DFT results

Hf2TiPd4Sb4 (I-42m); DFT (r2SCAN) (remark: signs depend on the cell's orientation); electro-optical coefficient r41: 1.17 pm/V; electro-optical coefficient r63: 1.12 pm/V
YAlO₃ (Pmc2₁); DFT (r2SCAN) (remark: signs depend on the cell's orientation); electro-optical coefficient r33: 2.18 pm/V; electro-optical coefficient r23: 1.52 pm/V; electro-optical coefficient r13: 1.27 pm/V; electro-optical coefficient r51: 0.86 pm/V; electro-optical coefficient r42: 0.38 pm/V
Ba₃La₄O₉ (R3); DFT (r2SCAN) (remark: signs depend on the cell's orientation); electro-optical coefficient r11: 3.61 pm/V; electro-optical coefficient r33: -2.70 pm/V; electro-optical coefficient r22: 1.35 pm/V; electro-optical coefficient r13: -0.83 pm/V; electro-optical coefficient r51: -0.40 pm/V; electro-optical coefficient r41: 0.10 pm/V
GeTe₂ (I-42d); r2SCAN and r2SCAN+rVV10 (remark: signs depend on the cell's orientation); electro-optical coefficient r41: -15.4 pm/V; electro-optical coefficient r63: -10.2 pm/V
AgAlTeS (Cc); r2SCAN and r2SCAN+rVV10 (remark: signs depend on the cell's orientation); electro-optical coefficient r42: -2.40 pm/V; electro-optical coefficient r51: 2.32 pm/V; electro-optical coefficient r13: 2.02 pm/V; electro-optical coefficient r23: -1.96 pm/V; electro-optical coefficient r53: 1.54 pm/V; electro-optical coefficient r31: 1.24 pm/V
BaAg₂GeSeS₃ (P1); r2SCAN and r2SCAN+rVV10 (remark: signs depend on the cell's orientation); electro-optical coefficient r43: -3.63 pm/V; electro-optical coefficient r53: -3.00 pm/V; electro-optical coefficient r11: 2.75 pm/V; electro-optical coefficient r22: 2.20 pm/V; electro-optical coefficient r62: -1.77 pm/V; electro-optical coefficient r21: -1.72 pm/V
rhombohedral CsGeCl3 (R3m); r2SCAN and r2SCAN+rVV10 (remark: signs depend on the cell's orientation); electro-optical coefficient r51: -18.9 pm/V; electro-optical coefficient r33: -14.1 pm/V; electro-optical coefficient r22: 10.9 pm/V; electro-optical coefficient r13: -9.45 pm/V
Sr6Ta2O11 (P1); DFT (r2SCAN) (remark: signs depend on the cell's orientation); electro-optical coefficient r22: -0.71 pm/V; electro-optical coefficient r21: -0.46 pm/V; electro-optical coefficient r62: -0.38 pm/V; electro-optical coefficient r61: -0.27 pm/V; electro-optical coefficient r32: 0.27 pm/V; electro-optical coefficient r23: -0.22 pm/V
InSe3 (P1); r2SCAN and r2SCAN+rVV10 (remark: signs depend on the cell's orientation); electro-optical coefficient r12: 1.93 pm/V; electro-optical coefficient r52: -1.92 pm/V; electro-optical coefficient r41: -1.86 pm/V; electro-optical coefficient r31: -1.86 pm/V; electro-optical coefficient r51: -1.36 pm/V; electro-optical coefficient r63: -1.01 pm/V